DFT results

| Formula | Symmetry | System | Theory | Result |
|---|---|---|---|---|
| SnZn$_2$Zr$_2$ | No. 65 | - | r2SCAN | electric field gradient V$_{zz}$ at Zr -6.47 ×10²¹ V/m²; (V$_{xx}$ − V$_{yy}$)/V$_{zz}$ at the Zr site 0.45; magnitude of e²qQ/h at the Zr site 27.5 MHz; highest nuclear quadrupole resonance frequency of zirconium 7.97 MHz; electric field gradient V$_{zz}$ at Zn -3.51 ×10²¹ V/m²; (V$_{xx}$ − V$_{yy}$)/V$_{zz}$ at the Zn site 0.24 |
| Ca$_2$F$_6$Sr | No. 162 | +1.6% isotropic strain within the (0001) plane | HISS | calculated min. direct gap 9.817 eV; strain energy per atom 1.958 meV atom⁻¹; average in-plane stress (tensile positive) 1.175 GPa |